{"formula": "SrPtCuGa2", "sg": "P4/nmm", "case": "+1% equibiaxial strain in (001)", "xc": "HSE06", "remark": "doubtful", "electronic density of states near the Fermi level (within about 0.2 eV) [states/eV per atom]": 0.386}
{"formula": "BaHg2", "sg": "Imma", "case": "(110) facet, slab thickness = 10.8 Å", "xc": "HSE06", "electronic density of states near the Fermi level (within about 0.2 eV) [states/eV per atom]": 0.617}
{"formula": "Co2Pt2NiAl", "sg": "C2/m", "case": "uniaxial [001] strain of +1.5%", "xc": "r2SCAN", "remark": "doubtful: the cells may be in different spin or electronic states, so their differences needn't come from the stated change", "electronic density of states near the Fermi level (within about 0.2 eV) [states/eV per atom]": 0.834, "spin polarisation in the vicinity of the Fermi level [%]": -60.27, "highest spin magnetic moment among all atomic sites [Bohr magnetons]": 1.884}
{"formula": "TiN", "sg": "P-62m", "xc": "v2-sregTM", "electronic density of states near the Fermi level (within about 0.2 eV) [states/eV per atom]": 0.872}
{"formula": "HfTi3C2N2", "sg": "P4mm", "xc": "r²SCAN+SOC", "electronic density of states near the Fermi level (within about 0.2 eV) [states/eV per atom]": 0.269}
{"formula": "Y2ZnNiB2N2", "sg": "P-4m2", "xc": "PBEsol", "electronic density of states near the Fermi level (within about 0.2 eV) [states/eV per atom]": 0.340, "VRH shear modulus G [GPa]": 105.3, "modulus of elasticity (Hill average) [GPa]": 263.5, "C11 [GPa]": 273.1, "C12 [GPa]": 145.0, "C13 [GPa]": 92.47}
{"formula": "Zr2CoSi2", "sg": "C2/m", "case": "uniaxial [001] strain of +0.75%", "xc": "PBEsol", "electronic density of states near the Fermi level (within about 0.2 eV) [states/eV per atom]": 0.708, "strain energy [meV atom⁻¹]": 0.673, "axial stress under uniaxial loading (tensile positive) [GPa]": 1.831}
{"formula": "CaBe2Ge2-type YIr2Si2", "case": "uniaxial [001] strain of -2.4%", "xc": "revTPSS", "electronic density of states near the Fermi level (within about 0.2 eV) [states/eV per atom]": 0.476}